Simulation summary

formula & space group & system & method & electrical resistivity at 300 K [μΩ-cm] & experiment \\
\hline
titanium tantalum zirconium nitride Ti2TaZrN4 & I4/mmm, tetragonal & fixed Ti2TaNbN4 cell & r²SCAN & 26.1 & - \\
palladium selenide Pd7Se4 & P21212, orthorhombic & - & r²SCAN & 92.7 & - \\
yttrium nickel phosphide YNi6P4 & P-6m2, hexagonal & - & r²SCAN & 34.2 & - \\
Hf-Zr-Al compound Hf2ZrAl & P4/mmm, tetragonal & - & GGA-PBEsol & 32.2 & - \\
yttrium nickel copper silicide YNiCuSi2 & I-4m2, tetragonal & - & GGA-PBEsol & 10.4 & - \\
PdSi & P4/nmm & - & GGA-PBEsol & 11.7 & PdSi (Pnma): resistivity = 20 μΩ cm \\
Nb-Cd compound NbCd3 & Pm-3m, cubic & fixed NbIr3 cell & r²SCAN & 5.5 & - \\
Y-Ir-Al compound YIrAl5 & P4/mmm, tetragonal & - & PBEsol+SOC & 13.0 & - \\
Co2GeLaP & I4mm, tetragonal & - & GGA-PBEsol & 27.0 & - \\
Mg-Ni-Ga compound Mg2Ni3Ga & R-3m, rhombohedral & - & r²SCAN & 11.0 & - \\
Ru-Pd-Ga-Al compound RuPdGaAl & F-43m, cubic & - & GGA-PBEsol & 10.0 & - \\
Ti-V-Ga compound TiV6Ga & Amm2, orthorhombic & - & GGA-PBEsol & 63.7 & - \\